{"compound": "Cs2Cu2HfS4", "space_group": "C2/m, No. 12", "method": "r²SCAN shifted to the HSE06 gap", "refractive index along c* at a wavelength of 589 nm": 2.44, "nb(589 nm)": 2.79, "n (E ∥ a, λ = 589 nm)": 3.02}
{"compound": "MoPtRuW", "space_group": "Pmmm, No. 47", "method": "r²SCAN", "bulk modulus K [GPa]": 315}
{"compound": "NiPS4", "space_group": "P-1, No. 2", "method": "r²SCAN+rVV10", "remark": "without LO-TO splitting", "maximum zone-center phonon frequency (no LO-TO splitting) [cm-1]": 612}
{"compound": "ordered In0.5Al0.5Sb", "space_group": "R3m, No. 160", "system": "temperature: 300", "method": "Boltzmann equation in r²SCAN+rVV10", "orientation-averaged phonon thermal conductivity at 300 K from r²SCAN Boltzmann transport calculations [W/m-K]": 16.43, "smallest eigenvalue of the κL tensor at 300 K (r2SCAN-BTE) [W/m-K]": 13.18, "lattice thermal conductivity anisotropy ratio κ_max/κ_min at 300 K (BTE, r2SCAN)": 1.37, "mean fractional phonon linewidth ⟨Γ/ω⟩ at T = 300 K from vdW-corrected r²SCAN [%]": 0.5, "off-diagonal fraction κOD/κL at 300 K (BTE, r2SCAN) [%]": 0.21}
{"compound": "Mo8Ta", "space_group": "I4/mmm, No. 139", "system": "applied [001]–[100] shear of +1.5%", "method": "MACE-MPA-0 (machine-learned potential)", "remark": "without LO-TO splitting", "maximum zone-center phonon frequency (no LO-TO splitting) [cm-1]": 258}
{"compound": "Ca2Cu7Zn", "space_group": "P-4m2, No. 115", "method": "r²SCAN", "bare intraband plasma frequency ħω_p [eV]": 5.52, "smallest eigenvalue of the unscreened plasma frequency tensor [eV]": 4.49, "lowest-energy plasmon [eV]": 8.08, "plasmonic figure of merit −ε′/ε″ at 633 nm": 1.8, "solar energy absorption of an opaque layer [%]": 24, "luminous transmittance T_lum for a 10 nm thin film [%]": 41}
{"compound": "CsCuS2SeZr", "space_group": "Cmcm, No. 63", "method": "r²SCAN+rVV10", "hole effective mass along the a axis [m0]": 0.26, "m*h,∥c [m0]": 0.62, "hole effective mass along [010] [m0]": 21}
{"compound": "Hf2S2Se4Ti", "space_group": "P3m1, No. 156", "method": "rVV10", "density of states within about 0.2 eV of the Fermi energy [states/eV per atom]": 0.145}